{"compound": "antifluorite Rb2Se", "space_group": "Fm-3m", "method": "WC", "volume of the conventional unit cell [Å³]": 509.8, "number of atoms in the cell": 12}